Formula	Space group	Functional	Result
Y3O2F5	Pnma	r2SCAN	main component Vzz of the EFG tensor at O -0.76 ×10²¹ V/m²; EFG asymmetry parameter η at the O site 0.65; absolute value of the nuclear quadrupole coupling constant of oxygen 0.468 MHz; highest NQR transition frequency for O 0.131 MHz
Ca2MgB2O6	C2/m, monoclinic	r2SCAN	main component Vzz of the EFG tensor at Ca 0.81 ×10²¹ V/m²; EFG asymmetry parameter η at the Ca site 0.76; absolute value of the nuclear quadrupole coupling constant of calcium 0.796 MHz; highest NQR transition frequency for Ca 0.160 MHz; main component Vzz of the EFG tensor at Mg -0.88 ×10²¹ V/m²; EFG asymmetry parameter η at the Mg site 0.59
LiTlUBr6	P-31c	r²SCAN+U	main component Vzz of the EFG tensor at Li -0.007 ×10²¹ V/m²; EFG asymmetry parameter η at the Li site 0.00; absolute value of the nuclear quadrupole coupling constant of lithium 0.0070 MHz; highest NQR transition frequency for Li 0.0035 MHz; main component Vzz of the EFG tensor at Tl -2.67 ×10²¹ V/m²; EFG asymmetry parameter η at the Tl site 0.00
PtBaSeO6	P312, trigonal	r2SCAN	main component Vzz of the EFG tensor at Ba -20.5 ×10²¹ V/m²; EFG asymmetry parameter η at the Ba site 0.00; absolute value of the nuclear quadrupole coupling constant of barium 117 MHz; highest NQR transition frequency for Ba 58.4 MHz; main component Vzz of the EFG tensor at Se 4.11 ×10²¹ V/m²; EFG asymmetry parameter η at the Se site 0.00
C2H6KNO4S2	P21/c	r²SCAN+rVV10	main component Vzz of the EFG tensor at K 0.81 ×10²¹ V/m²; EFG asymmetry parameter η at the K site 0.52; absolute value of the nuclear quadrupole coupling constant of potassium 1.18 MHz; highest NQR transition frequency for K 0.618 MHz; main component Vzz of the EFG tensor at N 8.48 ×10²¹ V/m²; EFG asymmetry parameter η at the N site 0.75
intermetallic Hf3Ru	Immm, orthorhombic	r2SCAN	main component Vzz of the EFG tensor at Ru -4.14 ×10²¹ V/m²; EFG asymmetry parameter η at the Ru site 0.52; absolute value of the nuclear quadrupole coupling constant of ruthenium 46.1 MHz; highest NQR transition frequency for Ru 13.2 MHz
LaSeS	I4/mmm, tetragonal	r2SCAN	main component Vzz of the EFG tensor at S -3.06 ×10²¹ V/m²; EFG asymmetry parameter η at the S site 0.00; absolute value of the nuclear quadrupole coupling constant of sulfur 5.14 MHz; highest NQR transition frequency for S 2.57 MHz
intermetallic Sc4Pd2AgAu	R-3m, rhombohedral	r2SCAN	main component Vzz of the EFG tensor at Pd 0.05 ×10²¹ V/m²; EFG asymmetry parameter η at the Pd site 0.00; absolute value of the nuclear quadrupole coupling constant of palladium 0.801 MHz; highest NQR transition frequency for Pd 0.240 MHz; main component Vzz of the EFG tensor at Ag -1.12 ×10²¹ V/m²; EFG asymmetry parameter η at the Ag site 0.00